Calculations on alpha-V2O5 with r2SCAN+rVV10 yield a static bulk modulus of 48 GPa, a Cp at 300 K of 125.3 J/(mol K) and a specific heat capacity at 300 K of 0.689 kJ/(kg K). When it is measured, the bulk modulus is 50 GPa and the heat capacity is 130.6 J/(mol K) (298.15 K).
With r²SCAN, we obtain for trigonal Ba2H3Br [P-3m1] a static bulk modulus of 31 GPa, a B(0 K) of 29 GPa, a B(300 K) of 28 GPa, a Cp at 300 K of 108.6 J/(mol K) and a specific heat capacity at 300 K of 0.303 kJ/(kg K).
Calculations on trigonal GeSb2Te4 with r2SCAN+rVV10 yield a static bulk modulus of 34 GPa, a B(0 K) of 33 GPa, a B(300 K) of 28 GPa, a Cp at 300 K of 176.4 J/(mol K) and a specific heat capacity at 300 K of 0.214 kJ/(kg K).
With r2SCAN+U, we obtain for orthorhombic BaNiO2 [Cmcm] a static bulk modulus of 84 GPa, a B(0 K) of 81 GPa, a B(300 K) of 77 GPa, a Cp at 300 K of 83.2 J/(mol K) and a specific heat capacity at 300 K of 0.365 kJ/(kg K).
Calculations on tetragonal Na2PtH4 [I4/mmm] with r²SCAN yield a static bulk modulus of 26 GPa, a B(0 K) of 23 GPa, a B(300 K) of 21 GPa, a Cp at 300 K of 108.5 J/(mol K) and a specific heat capacity at 300 K of 0.442 kJ/(kg K).
With r²SCAN, we obtain for tetragonal Rh2CoSn [I4/mmm] a static bulk modulus of 198 GPa, a Cp at 300 K of 99.2 J/(mol K), a specific heat capacity at 300 K of 0.259 kJ/(kg K) and an electronic part of the specific heat of 0.8 J/(mol K).